DFT results

- K4BeP2 (R-3m): DFT-PBEsol unit cell volume (hexagonal axes) 658.3 Å³, number of atoms in the cell 21, volume per atom 31.35 Å³
- SrMgO4 (C2): DFT-PBEsol unit cell volume (Z = 2) 145.5 Å³
- Ta7Fe3B8 (P6/mmm): DFT-PBE unit cell volume 197.1 Å³, number of atoms in the cell 18, volume per atom 10.95 Å³
- Pb2CdSSe2 (I4mm): DFT-PBEsol unit cell volume 307.1 Å³, number of atoms in the cell 12
- Si2GeSn (P-4m2): DFT (LDA) unit cell volume (4 atoms) 94.20 Å³, volume per atom 23.55 Å³
- BaSrCa4P4 (C2/m): DFT-r2SCAN unit cell volume (20 atoms) 596.4 Å³
- Ba5O4 (I4/m): r2SCAN+rVV10 unit cell volume 430.0 Å³, number of atoms in the cell 18
- MnPtTe2 (P-3m1): SevenNet-l3i5 (machine-learned potential) unit cell volume (4 atoms) 90.09 Å³
- CsKAgInBr6 (F-43m): DFT-r2SCAN unit cell volume 1333 Å³, number of formula units Z 4, volume per atom 33.32 Å³
- TiGeN2O (Cc): PBEsol+U unit cell volume 312.6 Å³, number of formula units Z 4, volume per atom 15.63 Å³
- Zn3O2Se (P21): r2SCAN+rVV10 unit cell volume 1103 Å³, number of atoms in the cell 72, volume per atom 15.32 Å³
- Rb8Hg4InVSi2Te16 (P-42m): r2SCAN+rVV10 unit cell volume (Z = 1) 1113 Å³
- AuCuSb (P4/nmm): MACE-MPA-0 (machine-learned potential) (remark: doubtful: it relaxed to a cell whose proportions differ from the given one's by over 8%) unit cell volume 114.3 Å³, number of formula units Z 2
- CdTcO4I (C2/m): DFT-r2SCAN unit cell volume 641.5 Å³, number of atoms in the cell 28
- VXe15N16H16O48F32 (Cm): DFT-r2SCAN unit cell volume (Z = 2) 3932 Å³, volume per atom 15.36 Å³
- CrAl3Ga (R-3m): DFT-HSE06 unit cell volume (hexagonal axes, Z = 3) 266.1 Å³
- Na (Fm-3m): MACE-MPA-0 (machine-learned potential) unit cell volume 146.2 Å³, number of atoms in the cell 4
- Zr3CoGe2 (Pnma): DFT-PBEsol unit cell volume (Z = 4) 428.1 Å³
- RbNaZn2Sb2 (P-3m1): PBEsol+D3 (remark: doubtful: it relaxed to a cell whose proportions differ from the given one's by over 8%) unit cell volume 161.2 Å³, number of formula units Z 1, volume per atom 26.87 Å³
- Ba2TbInS5 (Cmc21): r2SCAN+rVV10 unit cell volume 956.2 Å³, number of formula units Z 4
- MoCo3Ni4 (I4/mmm): SevenNet-l3i5 (machine-learned potential) unit cell volume 181.2 Å³, number of atoms in the cell 16
- SmRh (Pm-3m): DFT-r2SCAN unit cell volume 42.04 Å³, number of formula units Z 1
- Ag2CdSiSe2Te2 (C2): DFT-PBEsol unit cell volume 440.9 Å³, number of formula units Z 2
- Ga2Al2As3Bi (Fmm2): DFT-r2SCAN unit cell volume (Z = 4) 795.7 Å³
- CaGa2Si2As2 (P-3m1): r2SCAN+rVV10 unit cell volume 152.7 Å³, number of atoms in the cell 7
- Ti9Si12Se2S (F222): DFT-r2SCAN unit cell volume 2876 Å³, number of formula units Z 8
- C7Cl5N (Pc): PET-MAD-S 1.6+D3(BJ) (machine-learned potential) unit cell volume 478.1 Å³, number of atoms in the cell 26
- anti-cotunnite Mg2Sn: DFT-r2SCAN unit cell volume (Z = 4) 285.1 Å³
- CsNa2TaSe4 (I-42m): PET-MAD-S 1.6+D3(BJ) (machine-learned potential) unit cell volume 515.6 Å³, number of formula units Z 2, volume per atom 32.23 Å³
- La3Ni4As4 (Immm): DFT-r2SCAN unit cell volume 417.6 Å³, number of atoms in the cell 22
- β-VO(PO4) (Pnma): DFT-HSE06 unit cell volume (28 atoms) 352.0 Å³
- CuZnSn4O10 (Amm2): DFT-PBEsol unit cell volume (Z = 2) 421.1 Å³, volume per atom 13.16 Å³